MACE-MPA-0 (machine-learned potential) gives cubic AgV₄Te₈ in F-43m, #216 a conventional cell volume of 1378 Å³ and a number of formula units Z of 4.
r²SCAN predicts that rhombohedral B₆P (boron subphosphide) in R-3m, #166 has a volume of the unit cell (hexagonal axes) of 366.2 Å³ and a number of formula units Z of 6.
MACE-MPA-0 (machine-learned potential) predicts that monoclinic NbAsP in C2/m, #12 has a unit-cell volume (12 atoms) of 204.7 Å³.
PET-OMat-S (machine-learned potential) gives Sr2NCl in P63/mmc a volume of the conventional unit cell (Z = 2) of 189.0 Å³.
MACE-MPA-0+D3(BJ) (machine-learned potential) gives triclinic CuK₄P₂S₈ in P-1, #2 a volume of the unit cell (15 atoms) of 375.5 Å³ and a volume per atom of 25.04 Å³.
GGA-PBEsol gives orthorhombic NiRh₅ in Cmmm, #65 a volume of the unit cell (Z = 2) of 156.8 Å³ and a volume per atom of 13.06 Å³.
HSE06 predicts that rhombohedral VFeO₃ in R32, #155 has a unit cell volume (hexagonal axes) of 302.4 Å³ and a number of atoms in the cell of 30.
MACE-MPA-0 (a learned potential that was trained on PBE), at its own relaxed structure and not DFT's predicts that tetragonal Au₂Lu in I4/mmm, #139 has a cell volume V of 121.1 Å³ and a number of formula units Z of 2.
r²SCAN gives cubic FeKO₃ in Pm-3m, #221 a conventional cell volume (5 atoms) of 54.90 Å³.
r²SCAN+SOC gives tetragonal Ta₆VTi in P4/mmm, #123 a cell volume (8 atoms) of 138.8 Å³.
PET-OMat-S (machine-learned potential) gives tetragonal SrLiN in P4₂/mmc, #131 a unit-cell volume (Z = 2) of 110.2 Å³.
r²SCAN predicts that monoclinic Y₃ScGeBiS₂ in Pm, #6 has a volume of the conventional unit cell (Z = 1) of 192.4 Å³ and a volume per atom of 24.05 Å³.